Computed values

## strontium titanium nitride SrTiN2 in P21/c
DFT-r2SCAN results
conventional cell volume (16 atoms): 262.1 Å³

## Ca3SeTe2 in P-6m2
PET-OMat-S (machine-learned potential) results
conventional cell volume (6 atoms): 185.8 Å³